Calculated properties

vdW-DF3-opt1 predicts that BaPbCl [R-3m, No. 166] has a volume of the conventional unit cell (hexagonal axes) of 617.0 Å³, a number of formula units Z of 6 and a volume per atom of 34.28 Å³.
DFT-r2SCAN predicts that CuInO [P-3] has a unit cell volume (Z = 12) of 505.8 Å³ and a volume per atom of 14.05 Å³.
SevenNet-0 (machine-learned potential) predicts that TlInBi2O8 [C2/m, No. 12] has a unit-cell volume of 401.7 Å³, a number of atoms in the cell of 24 and a volume per atom of 16.74 Å³.
PBE+U predicts that Eu3Ni4Ga4 [I-43m, No. 217] has a volume of the unit cell (Z = 2) of 425.9 Å³ and a volume per atom of 19.36 Å³.